Computed values

crystal & space group & system & method & remark & defect formation energy E^f for a mid-gap Fermi level [eV] \\
\hline
trigonal yttrium oxide fluoride & - & V$_{Y}$, at the chemical potential limit most favorable to the defect & r²SCAN with HSE06 band edges & - & 2.01 \\
scandium sesquitelluride (Sc$_{2}$Te$_{3}$) & Fddd & V$_{Te}$, 32h site at (0.12, 0.37, 0.54), under the most favorable growth conditions for the defect & r²SCAN+rVV10 with HSE06 band edges & further charges may be stable & 1.80 \\